optB86b-vdW run on Al₃Co₃Ta₂ (space group C222) (remark: doubtful: it includes the strain energy of another functional's geometry) finished: energy of mixing from TaAl3 and TaCo3 in the I4/mmm structure = 98.84 meV/atom